First-principles data

Mg2Sc in Cmcm by DFT (r2SCAN) (remark: the magnetic order is undecided) -> magnetic moment 0.20 μB per formula unit
Ce3Si2B12 in Cmmm by DFT (r2SCAN) -> magnetic moment 0.00 μB per formula unit
W3TeSe5 in Cm by optB86b-vdW -> magnetic moment 0.00 μB per formula unit
Ca5Sb2Te2 in Cmce by hybrid DFT (HSE06) -> magnetic moment 0.00 μB per formula unit
CrRbCl3 in C2/c by DFT (r2SCAN) (remark: not the ground state) -> magnetic moment 4.0 μB per formula unit
NbZn15Sn16As24N8 in P1 by DFT (r2SCAN) -> magnetic moment 0.00 μB per formula unit
CdVI4 in C2/m by v2-sregTM (remark: other calculations of this phase find no net moment) -> magnetic moment 3.0 μB per formula unit
NiAs-type FeS by DFT (r2SCAN) -> magnetic moment 0.00 μB per formula unit